Calculated properties

Ag₃S₂ in Fdd2
functional: DFT-r2SCAN
minimum Ag–S interatomic distance: 2.48 Å

Rh₅Ga₄Ge in P4/mmm
functional: DFT-r2SCAN
minimum Rh–Ga interatomic distance: 2.59 Å
minimum Rh–Ge interatomic distance: 2.63 Å

U(BH₄)₄ in Cmcm
functional: r2SCAN+rVV10
minimum B–H interatomic distance: 1.19 Å
minimum U–H interatomic distance: 2.28 Å

Li₂CdSn in Fm-3m
functional: DFT-r2SCAN
minimum Li–Cd interatomic distance: 2.89 Å
minimum Li–Sn interatomic distance: 2.89 Å